According to rev-vdW-DF2, ordered W0.5Mo0.5O2 (P-3m1, no. 164) has a unit-cell volume (12 atoms) of 138.3 Å³ and a volume per atom of 11.53 Å³. At the SCAN+rVV10 level, MgHfN2 (P3m1, no. 156) shows a unit cell volume (4 atoms) of 48.69 Å³. According to DFT (r2SCAN), LaCo3Ga2 (P6/mmm, no. 191) has a unit-cell volume of 279.7 Å³, a number of atoms in the cell of 18 and a volume per atom of 15.54 Å³. According to HISS+SOC, PdAu2Sn4 (R-3m, no. 166) has a unit cell volume (hexagonal axes, 21 atoms) of 473.1 Å³. At the DFT (r2SCAN) level, ScAgTe2 (R3m, no. 160) shows a conventional cell volume (hexagonal axes, Z = 3) of 351.2 Å³. According to DFT (r2SCAN), Y2AcSe4 (Cmcm) has a volume of the unit cell of 783.7 Å³, a number of atoms in the cell of 28 and a volume per atom of 27.99 Å³. At the DFT (r2SCAN) level, HfZrCS (R3m, no. 160) shows a cell volume (hexagonal axes, Z = 3) of 182.1 Å³. At the MACE-MPA-0 (machine-learned potential) level, NdMn2Si2 (I4/mmm, no. 139) shows a unit cell volume of 167.7 Å³ and a number of atoms in the cell of 10. According to PET-OMAD-S (machine-learned potential), PdNiIn3 (P3m1, no. 156) has a unit cell volume (5 atoms) of 92.68 Å³. According to optB88-vdW, CaAg3Zn2 (Cmmm, no. 65) has a unit-cell volume (Z = 2) of 230.1 Å³ and a volume per atom of 19.17 Å³. According to MACE-MPA-0 (machine-learned potential), trirutile ferrous tantalate has a unit-cell volume of 217.9 Å³ and a number of atoms in the cell of 18. At the DFT (r2SCAN) level, Ta2Nb2Se3S3 (Pm) shows a volume of the conventional unit cell (10 atoms) of 193.6 Å³. According to PBE+D3(BJ), BiVO2Se2 (P-6m2, no. 187) has a unit-cell volume (6 atoms) of 99.05 Å³ and a volume per atom of 16.51 Å³. According to DFT (r2SCAN), Ca2ZnN2 (I4/mmm, no. 139) has a cell volume V of 159.5 Å³, a number of atoms in the cell of 10 and a volume per atom of 15.95 Å³. According to DFT (LDA), MgLaAu2Zn2 (P-3m1, no. 164) has a unit-cell volume (6 atoms) of 115.9 Å³ and a volume per atom of 19.32 Å³. At the SevenNet-l3i5+D3(BJ) (machine-learned potential) level, Ga2NP (P-4m2, no. 115) shows a unit cell volume of 122.8 Å³ and a number of atoms in the cell of 8. At the r2SCAN+D3(BJ) level, C7NH3Se (P1, no. 1) shows a unit cell volume (24 atoms) of 281.8 Å³ and a volume per atom of 11.74 Å³. At the r2SCAN+D3 level, FeSi-type PdGa shows a unit-cell volume of 115.9 Å³, a number of atoms in the cell of 8 and a volume per atom of 14.49 Å³. According to DFT (r2SCAN), Zr4ZnC3 (P63/mmc, no. 194) has a unit cell volume of 242.1 Å³ and a number of atoms in the cell of 16. At the DFT (r2SCAN) level, NaSi (C2/c) shows a cell volume (Z = 16) of 757.8 Å³. According to DFT (r2SCAN), K3Sr5Ge4Ta4O24 (P4/mmm, no. 123) has a cell volume V (Z = 1) of 481.6 Å³ and a volume per atom of 12.04 Å³. According to DFT-PBEsol, In4NP2As (P-4m2) has a unit-cell volume (Z = 1) of 185.0 Å³. According to r2SCAN+rVV10, TiNiAs (F-43m, no. 216) has a unit cell volume (12 atoms) of 176.8 Å³. At the hybrid DFT (HSE06) level, SrZnAsF (P4/nmm, no. 129) shows a cell volume V of 155.4 Å³ and a number of atoms in the cell of 8.